Computed values

| formula | space group | functional | linear CTE α$_{avg}$ (300 K) [ppm/°C] | average Grüneisen parameter at 300 K | isobaric heat capacity C$_{p}$ at T = 300 K [J/(mol K)] | third-law entropy at 298.15 K [J/(mol K)] |
|---|---|---|---|---|---|---|
| CsCl-type LaIn | Pm$\bar{3}$m | PBEsol | 11.15 | 1.300 | 50.58 | 100.20 |
| cubic YSc$_{3}$S$_{4}$ | Pm$\bar{3}$m | r²SCAN | 12.73 | 1.937 | 187.92 | 225.52 |